First-principles data

We ran r2SCAN on Sc5CrRu6 [Immm, No. 71] and found that its conventional cell volume is 376.6 Å³ and its number of formula units Z is 2.